Simulation summary

Ta₂O₃Br₃ in No. 38, gap: G0W0, wavelength: 421, thickness: 500 by an independent-particle absorption spectrum (r²SCAN, shifted to G0W0's gap) → calculated energy of the absorption threshold above the fundamental gap 0.31 eV, n(421 nm) 2.03, birefringence at 421 nm 0.266
Tl2BeSiS4 in C2 by an independent-particle absorption spectrum (r²SCAN, shifted to HSE06's gap) → calculated energy of the absorption threshold above the fundamental gap 0.10 eV, birefringence at 589 nm 0.087, n(589 nm) 2.52
gamma-gallium(II) selenide in No. 160 by an independent-particle absorption spectrum (r²SCAN, shifted to HSE06's gap) → calculated energy of the absorption threshold above the fundamental gap 0.34 eV, birefringence at 589 nm 0.050, n(589 nm) 2.93 [measured: GaSe (phase not stated): size of the birefringence 0.373 (single crystal, negative (ne < no)), refractive index 3 (at 514 nm, coarsely rounded value)]
Cu2ZnSiSe4 in Pmn21, gap: own, wavelength: 589, thickness: 500 by r2SCAN → calculated energy of the absorption threshold above the fundamental gap 0.24 eV, calculated Kane energy at the minimum direct band gap 1.27 eV, n(589 nm) 2.97, birefringence at 589 nm 0.186
rubidium lutetium zinc selenide RbLuZnSe₃ in No. 63, gap: own, wavelength: 589, thickness: 500 by r2SCAN → calculated energy of the absorption threshold above the fundamental gap 0.15 eV, calculated Kane energy at the minimum direct band gap 0.26 eV, n(589 nm) 2.38, birefringence at 589 nm 0.151
lanthanum bismuth oxide La₃BiO₆ in No. 148, gap: HSE06, wavelength: 589, thickness: 500 by an independent-particle absorption spectrum (r²SCAN, shifted to HSE06's gap) → calculated energy of the absorption threshold above the fundamental gap 0.16 eV, n(589 nm) 2.15, birefringence at 589 nm 0.028
Zn₇Be₅Si₆O₂₄ in No. 1, gap: HSE06, wavelength: 266, thickness: 500 by an independent-particle absorption spectrum (r²SCAN, shifted to HSE06's gap) → calculated energy of the absorption threshold above the fundamental gap 0.29 eV, n(266 nm) 1.74, birefringence at 266 nm 0.020